Computed values

Crystal & Space group & System & Theory & Lifetime of electrons at 2 eV by G0W0 from PBEsol [fs] & Inelastic mean free path of electrons at 2 eV by G0W0 from PBEsol [nm] & Lifetime of holes at 2 eV by G0W0 from PBEsol [fs] & Inelastic mean free path of holes at 2 eV by G0W0 from PBEsol [nm] & Inelastic mean free path of electrons at 5 eV by G0W0 from PBEsol [nm] \\
\hline
Sc$_{2}$PS & No. 166 & start: PBEsol & G₀W₀@PBEsol & 4.0 & 1.2 & 16.1 & 6.0 & 0.7 \\
V$_{3}$Ti & No. 65 & start: PBEsol & G₀W₀@PBEsol & 5.0 & 1.5 & 2.3 & 0.7 & 0.6 \\